When Vac_Se in WSeS (space group P-6m2, no. 187) (in the growth that favours it most) is calculated with r²SCAN+rVV10 with HSE06 band edges, the formation energy with Fermi level in mid gap is 1.84 eV. We ran r²SCAN+rVV10 with HSE06 band edges on Nb_V in VNbCu6Te8 (space group P-42m, no. 111) (in the growth that favours it most) and found that its formation energy with Fermi level in mid gap is 0.01 eV. When C vacancy in 2H-SiC (space group P63mc) (in the growth that favours it most) is calculated with r²SCAN with HSE06 band edges, the formation energy with Fermi level in mid gap is 4.16 eV. We ran r²SCAN with HSE06 band edges on Ta_Li in TaLiF6 (space group R-3, no. 148) (in the growth that favours it most) and found that its formation energy with Fermi level in mid gap is -2.79 eV.